We ran r2SCAN meta-GGA on rhombohedral barium palladium oxide (BaPd4O8) (R-3m, no. 166) and found that its unit-cell volume (hexagonal axes, Z = 3) is 625.8 Å³ and its volume per atom is 16.05 Å³. We ran optPBE-vdW on monoclinic ZnCdAl2As2O2 (P21, no. 4) and found that its unit cell volume is 295.1 Å³ and its number of formula units Z is 2. When Ru6In5Sn (Cmmm) is calculated with SG4, the volume of the conventional unit cell is 388.3 Å³ and the number of formula units Z is 2. When tetragonal chromium cobalt nickel sulfide (Cr2Co5NiS8) (I-4m2, no. 119) is calculated with DFT (PBEsol), the unit-cell volume is 515.6 Å³ and the number of formula units Z is 2. When CrB-type ZrSi is calculated with PET-OMat-S (machine-learned potential), the unit cell volume (8 atoms) is 141.6 Å³. When tetragonal intermetallic TaNb3Sn8 (P422, no. 89) is calculated with r²SCAN+rVV10, the unit cell volume is 266.0 Å³ and the number of formula units Z is 1. We ran r2SCAN meta-GGA on orthorhombic Ga4AlAsP4 (Imm2, no. 44) and found that its cell volume is 415.3 Å³ and its number of formula units Z is 2. We ran BEEF-vdW on hexagonal Na3Ba3SbBi2 (P-62m, no. 189) and found that its unit cell volume (Z = 1) is 340.3 Å³. We ran r²SCAN+rVV10 on rhombohedral Zn2InPSe2 (R3m, no. 160) and found that its unit cell volume (hexagonal axes, Z = 3) is 424.8 Å³. We ran DFT (PBEsol) on Mg6GaSb (Pmm2) and found that its volume of the unit cell is 172.4 Å³ and its number of atoms in the cell is 8. We ran DFT-LDA on monoclinic InGa2AlP3As (Cm, no. 8) and found that its unit cell volume (32 atoms) is 699.4 Å³. When tetragonal intermetallic MoPd6Zn (P4/mmm, no. 123) is calculated with DFT (PBEsol), the cell volume (8 atoms) is 115.1 Å³. When monoclinic neodymium yttrium tantalum oxide (NdY2Ta3O12) (C2/c, no. 15) is calculated with r2SCAN meta-GGA, the volume of the unit cell is 907.9 Å³ and the number of atoms in the cell is 72. We ran DFT (PBEsol) on orthorhombic HfSi3O8 (Immm, no. 71) and found that its volume of the unit cell is 219.8 Å³, its number of formula units Z is 2 and its volume per atom is 9.156 Å³. We ran CHGNet 0.3.0+D3(BJ) (machine-learned potential) on NaSe (Cmce) (remark: doubtful: it relaxed to a cell whose proportions differ from the given one's by over 8%) and found that its unit cell volume (16 atoms) is 356.2 Å³. We ran DFT (PBE) on trigonal gallium chromium selenide (GaCr3Se6) (P31m, no. 157) and found that its unit cell volume is 233.5 Å³ and its number of atoms in the cell is 10. We ran DFT (PBEsol) on rhombohedral sodium aluminum fluoride (Na3AlF6) (R3, no. 146) and found that its unit cell volume (hexagonal axes) is 365.1 Å³ and its number of formula units Z is 3. We ran DFT (PBE) on L12 PdCu3 (Pm-3m) and found that its volume of the conventional unit cell is 51.81 Å³ and its number of formula units Z is 1. When tetragonal barium strontium titanium oxide (BaSr2Ti2O7) (I4/mmm, no. 139) is calculated with HSE06 hybrid DFT, the volume of the conventional unit cell (Z = 2) is 316.6 Å³. When TaW4Ge2Si (I4/mcm) is calculated with r2SCAN meta-GGA, the cell volume (Z = 4) is 482.6 Å³ and the volume per atom is 15.08 Å³. When hexagonal tantalum niobium nitride (TaNb5N6) (P-6, no. 174) is calculated with OFR2, the cell volume is 136.3 Å³ and the number of atoms in the cell is 12. When stannite Ag2CoSnS4 is calculated with r2SCAN meta-GGA, the unit cell volume is 359.0 Å³ and the number of atoms in the cell is 16. When triclinic zirconium tin oxide (Zr5Sn3O16) (P1, no. 1) is calculated with MACE-MPA-0 (machine-learned potential), the conventional cell volume is 279.6 Å³, the number of atoms in the cell is 24 and the volume per atom is 11.65 Å³. We ran r2SCAN meta-GGA on tetragonal cesium chromium chloride (CsCrCl3) (I4/mcm, no. 140) and found that its unit cell volume is 517.0 Å³ and its number of formula units Z is 4.